Computed values

compound; space group; theory; result
GeV₄Te₈; F4̄3m; r2SCAN+rVV10; "mean Bader basin volume V_Bader of Ge 22.3 Å³; mean Bader basin volume V_Bader of V 11.9 Å³; mean Bader basin volume V_Bader of Te 34.2 Å³"
Rb2NaLiS2; Ibam; r2SCAN+rVV10; "mean Bader basin volume V_Bader of Rb 28.7 Å³; mean Bader basin volume V_Bader of Na 9.1 Å³; mean Bader basin volume V_Bader of Li 3.9 Å³; mean Bader basin volume V_Bader of S 40.3 Å³"
TiV₂Ir; F4̄3m; r2SCAN; "mean Bader basin volume V_Bader of Ti 9.4 Å³; mean Bader basin volume V_Bader of V 11.4 Å³; mean Bader basin volume V_Bader of Ir 24.3 Å³"
YZr₂Cu₉; R3̄m; r2SCAN; "mean Bader basin volume V_Bader of Y 15.0 Å³; mean Bader basin volume V_Bader of Zr 15.7 Å³; mean Bader basin volume V_Bader of Cu 14.5 Å³"
ordered Sn₀.₅Ge₀.₅Te; Pnma; r2SCAN+rVV10; "mean Bader basin volume V_Bader of Sn 26.3 Å³; mean Bader basin volume V_Bader of Ge 27.6 Å³; mean Bader basin volume V_Bader of Te 39.5 Å³"
YAu2Si2; P4/nmm; r2SCAN; "mean Bader basin volume V_Bader of Y 15.8 Å³; mean Bader basin volume V_Bader of Au 23.5 Å³; mean Bader basin volume V_Bader of Si 15.0 Å³"
V6W5Al; Cmmm; r2SCAN; "mean Bader basin volume V_Bader of V 10.5 Å³; mean Bader basin volume V_Bader of W 19.5 Å³; mean Bader basin volume V_Bader of Al 12.1 Å³"
Tl₂YUS₄; P2/m; r2SCAN+rVV10; "mean Bader basin volume V_Bader of Tl 29.9 Å³; mean Bader basin volume V_Bader of Y 14.7 Å³; mean Bader basin volume V_Bader of U 20.9 Å³; mean Bader basin volume V_Bader of S 29.0 Å³"